Computed values

NaPt6Zn4In (P4/mmm); r2SCAN; volume per atom: 15.0 Å^3/atom
Ba2Al2GeSi (P-6m2); isotropic Eliashberg theory in PBEsol; isotropic Eliashberg T_c: 4.1 K
CsMnCrI6 (C2); r²SCAN+U; net spin moment: 0.89 μB/atom
Ru2PtNi (P-6m2); PET-OMAD-S (machine-learned potential); volume per atom: 13.1 Å^3/atom